Calculated properties

1. Ra4Zr3TiO12 [P4/mmm]: r2SCAN with the gap of HSE06, with independent particles 532 nm k value of the film 0.00, optical constant n of the film at a wavelength of 532 nm 2.19